Y2Cu4Al3Ga (space group Amm2) by PET-OMAD-S (machine-learned potential) (remark: doubtful: the cell and its end members may not have kept one structure) -> E_mix (ref. YCu2Ga2 and YCu2Al2, both I4/mmm) -4.459 meV atom⁻¹